Simulation summary

Formula  Space group  Theory  Result
Ba4AsPO  Cmcm  r2SCAN+rVV10  main component V_zz of the EFG tensor at As -6.82 ×10²¹ V/m²; As quadrupolar asymmetry parameter η_Q 0.16; magnitude of e²qQ/h at the As site 51.3 MHz; highest-frequency As NQR line 25.8 MHz; main component V_zz of the EFG tensor at P -3.00 ×10²¹ V/m²; P quadrupolar asymmetry parameter η_Q 0.16
C16H12Cl3NO3  P-1  r2SCAN+rVV10  main component V_zz of the EFG tensor at N -8.19 ×10²¹ V/m²; N quadrupolar asymmetry parameter η_Q 0.14; magnitude of e²qQ/h at the N site 4.05 MHz; highest-frequency N NQR line 3.18 MHz